Calculated properties

Compound & Symmetry & System & Theory & Remark & Result \\
\hline
Sc2Se2S & C2/m, No. 12 & Br substitutional on Se, at the defect's most favorable μ limit & r2SCAN with HSE06 band edges & - & formation energy with Fermi level at valence band top (charge +1) -0.90 eV; formation energy with Fermi level at valence band top (charge 0) 0.62 eV \\
HgNaCsTe2 & I-4m2, No. 119 & neutral Na on the Hg site, cell size N_atoms = 45 & r2SCAN meta-GGA & - & mean outward shift of the defect site's first shell of neighbours 0.155 Å; largest shift of a host atom 0.157 Å \\
delafossite PdCoO2 & - & - & r2SCAN+U & - & compliances at 0 K (S11 + S12) 2.44 1/TPa; compliances at 0 K (S13) -0.52 1/TPa; compliances at 0 K (S33) 1.90 1/TPa \\
DySe2 & P4/nmm, No. 129 & electron transport & r2SCAN with spin–orbit coupling & The undoped crystal's own electrons and holes change the coefficient by 10 μV/K or more up to 10²¹ per cm³ at 300 K, up to 10²¹ at 600 K and up to 10²¹ at 900 K, and the second set's often at heavier doping and lower temperature too. Those values, of which some even have their sign reversed, hang on the overlap, and on giving electrons and holes the same relaxation time. r2SCAN can close a real gap & highest power factor over relaxation time (300 K) 0.0071 ×10¹⁰ W/(m K² s) \\
Pd3GdAs2 & C2/m, No. 12 & - & r2SCAN meta-GGA & - & electrons per atom (filled shells, Gd 5d) 2.0; band centre from the Fermi level (filled shells, Gd 5d) -3.04 eV; electrons per atom (filled shells, Gd 4f) 7.1; band centre from the Fermi level (filled shells, Gd 4f) -5.90 eV; electrons per atom (filled shells, Pd 4d) 9.2; band centre from the Fermi level (filled shells, Pd 4d) -3.48 eV \\
MgMn6Sn6 & P6/mmm & - & r2SCAN meta-GGA & - & states at Fermi level with spin-orbit coupling 0.41 per eV per atom \\
orthorhombic Sb2Se3(100) on orthorhombic Ag2SeO4(011) & - & - & r2SCAN+rVV10 & - & work of separation 0.480 J/m²; shortest distance across 2.63 Å; interface dipole -0.929 eV \\
Ag2AuSb & P4/mmm & - & r2SCAN meta-GGA & - & resistivity times mean free path along worst axis 11.9 ×10⁻¹⁶ Ω m² \\